Calculated properties

ZnAu6Mo (P4/mmm) by DFT (LDA) (remark: doubtful: a missing or small moment may come from starting with too little spin, or none) → net magnetic moment 0.00 μB/formula unit
ThSi2-type YSi2 (I41/amd) by DFT (r2SCAN) → magnetic moment 0.00 μB per formula unit
TiCsCl3 (Imm2) by r2SCAN+rVV10 → total magnetic moment per formula unit 0.00 μB
Cu3NaK4F12 (Im-3m) by DFT (r2SCAN) → total spin moment per formula unit 0.00 μB
NaKSe3 (Cmc21) by DFT (r2SCAN) → total magnetic moment 0.00 μB per formula unit
GaMn3 (Fm-3m) by r2SCAN-L → total magnetic moment 0.00 μB per formula unit
Co3SeSn2O (R3m) by DFT (PBEsol) (remark: another spin order may be lower) → net moment 1.00 μB/formula unit
Li3FeN2 (Ibam) by DFT (r2SCAN) → total spin moment 0.00 μB/formula unit
B2O3 (P61) by DFT (r2SCAN) → magnetic moment 0.00 μB per formula unit
GaRuMn2 (P4/mmm) by DFT (PBEsol) → magnetic moment 0.00 μB/formula unit
2H-WS2 (P63/mmc) by r2SCAN+D4 → total spin moment per formula unit 0.00 μB
RbAl(OH)4 (I-4) by DFT (r2SCAN) → total magnetic moment per formula unit 0.00 μB
Sr2RuO4 (I41/acd) by DFT (r2SCAN) → magnetic moment 0.00 μB/formula unit
FeBiO3 (R-3c) by WC (remark: other calculations of this phase find no net moment) → magnetic moment per formula unit 3.78 μB
AlNaSe2 (I4/mcm) by DFT (r2SCAN) → total spin moment per formula unit 0.00 μB
Ti2MnTe4 (P-3m1) by r2SCAN+rVV10 (remark: the magnetic order is undecided) → total spin moment 3.00 μB per formula unit